DFT results

Within r2SCAN, SrPdAl5 [P4/mmm, tetragonal] is found to have a ρλ figure of merit along the worst transport axis of 30.9 ×10⁻¹⁶ Ω m².

Within r2SCAN, Zr2Rh5Sn [Pbam] is found to have a ρλ figure of merit along the worst transport axis of 37.5 ×10⁻¹⁶ Ω m².

Within r2SCAN, MgAuAl [P-62m, hexagonal] is found to have a ρλ figure of merit along the worst transport axis of 12.8 ×10⁻¹⁶ Ω m².

Within r2SCAN+rVV10, In2Se [C2/m, monoclinic] is found to have a ρλ figure of merit along the worst transport axis of 32.1 ×10⁻¹⁶ Ω m².

Cs2AgCuBr4Cl2 [I4/mmm, tetragonal] was studied in r2SCAN+U+rVV10, where its ρλ figure of merit along the worst transport axis equals 818 ×10⁻¹⁶ Ω m².

AcRuSiH [P4/nmm, tetragonal] was studied in r2SCAN, where its ρλ figure of merit along the worst transport axis equals 38.4 ×10⁻¹⁶ Ω m².

Within r2SCAN, WMo2Cr [P4/mmm, tetragonal] is found to have a ρλ figure of merit along the worst transport axis of 10.8 ×10⁻¹⁶ Ω m² and a transport spin polarization of -26 %.

Within r2SCAN, BaSrCa2Ag4 [R-3m, rhombohedral] is found to have a ρλ figure of merit along the worst transport axis of 16.5 ×10⁻¹⁶ Ω m².